Simulation summary

* hexagonal W$_{2}$Se$_{3}$S in P6$_{3}$/mmc, temperature: 300: Boltzmann equation in r2SCAN+rVV10 mean phonon thermal conductivity κ$_{ph}$ at room temperature calculated using r2SCAN with van der Waals corrections 38.3 W/m·K, smallest eigenvalue of the κ$_{L}$ tensor at room temperature (r2SCAN-BTE) 2.64 W/m·K, κ$_{L}$,max/κ$_{L}$,min at room temperature (r2SCAN, BTE) 21.25, r2SCAN Boltzmann-equation mean phonon linewidth relative to frequency at room temperature 0.22 %, ratio of coherence conductivity κ$_{c}$ to total lattice thermal conductivity κ$_{L}$ at room temperature (BTE with the r2SCAN functional) 1.30 %
* monoclinic ZnPSeS$_{2}$ in C2/m, hole transport: r2SCAN + SOC S at carrier concentration 1e+18 cm⁻³ and T = 300 K 572 μV/K, S at carrier concentration 1e+19 cm⁻³ and T = 300 K 375 μV/K, S at carrier concentration 1e+20 cm⁻³ and T = 300 K 190 μV/K, S at carrier concentration 1e+21 cm⁻³ and T = 300 K 45 μV/K
* InGe2S in P-3m1, (0001) surface: r2SCAN+rVV10 E$_{vac}$ − E$_{VBM}$ 5.46 eV
* monoclinic Dy$_{2}$O$_{6}$S in C2/c, n-type conduction: r2SCAN + SOC S at carrier concentration 1e+18 cm⁻³ and T = 900 K -666 μV/K, S at carrier concentration 1e+19 cm⁻³ and T = 900 K -468 μV/K, S at carrier concentration 1e+20 cm⁻³ and T = 900 K -274 μV/K, S at carrier concentration 1e+21 cm⁻³ and T = 900 K -99 μV/K
* trigonal In$_{2}$Nb$_{3}$ZrC$_{2}$ in P3m1: DFT-r2SCAN product of resistivity and electron mean free path along the least favourable axis 37.1 ×10⁻¹⁶ Ω m²
* HfGeMoO6 in P42nm: r2SCAN+U average Bader charge of Hf 2.75 e, average Bader charge of Ge 2.56 e, average Bader charge of Mo 2.40 e, average Bader charge of O -1.28 e
* orthorhombic C$_{26}$H$_{18}$N$_{4}$Ni in Cmc2$_{1}$: r2SCAN+rVV10 calculated bandgap 1.50 eV
* Hg$_{0.939}$Pb$_{0.061}$Te in F$\bar{4}$3m, disordered solid solution: r2SCAN+rVV10 (remark: The cell didn't keep the structure that is given, since its atoms moved up to 2.0 Å from their sites, so its values are those of a distorted form; The semilocal gap was 0.24 eV narrower at other k-points than at the end members' valleys, so the gap is too wide by about that) E$_{mix}$ 4.8 meV per atom, interaction parameter of mixing Ω$_{mix}$ 0.168 eV per shared site, crystal density 7.84 g/cm³, excess volume over the linear Vegard interpolation between end members -1.7 %
* orthorhombic Hg$_{4}$TeSe$_{3}$ in Pmm2: HSE06+D3 E$_{form}$ -0.25 eV per atom
* monoclinic Cd$_{3}$Rb$_{2}$Br$_{8}$ in C2/m: r2SCAN+rVV10 electric field gradient (EFG) V$_{zz}$ at rubidium nuclei -3.93 ×10²¹ V/m², quadrupole asymmetry parameter for rubidium 0.24, Rb NQCC (absolute value) 12.7 MHz, highest ν$_{NQR}$(Rb) 6.40 MHz
* tetragonal Zn$_{4}$Pt$_{2}$Y in I4/mmm: DFT-r2SCAN bulk elastic modulus 141 GPa
* orthorhombic SmKF$_{4}$ in Pnma, temp. 300 K: DFT-r2SCAN phonon thermal conductivity (κ$_{ph}$) 2.9 W/m·K, isotopically pure lattice thermal conductivity 2.9 W/m·K, lattice thermal conductivity of a polycrystal with 100 nm grains 2.3 W/m·K, thermal diffusivity due to phonons 1.1 mm²/s, constant-volume heat capacity 2.53 MJ/(m³ K), anharmonic phonon line width in % of frequency (heat-capacity-weighted average) 3.1
* trigonal K$_{6}$O$_{2}$S in P$\bar{3}$1m, at 3 GPa: PET-OMat-S (machine-learned potential) lowest zone-centre optic mode frequency (negative when imaginary) -43.04 cm-1
* rhombohedral SrFe$_{3}$C$_{4}$O$_{12}$ in R3: r2SCAN+U maximum integrated spin magnetization within an atomic sphere 3.46 μ_B
* tetragonal NiPtFe in I4mm: PBEsol+DMFT maximum dynamically screened moment of a d shell in the paramagnetic state 2.573 μ_B, largest instantaneous d-shell moment m$_{inst}$ 2.803 μ_B
* hexagonal Ta$_{2}$Ba$_{4}$O$_{9}$ in P6$_{3}$/m, substitutional tungsten on the tantalum site (W$_{Ta}$): r2SCAN with HSE06 band edges (remark: further charges may be stable) number of unpaired spins in charge state +1 0.00, number of unpaired spins in charge state 0 1, number of unpaired spins in charge state -1 0.00